First-principles data

Crystal & Symmetry & Functional & Conventional cell volume [Å³] & Number of atoms in the cell \\
\hline
Ag₄B₃C & P-6m2 & GGA-PBEsol & 99.41 & 8 \\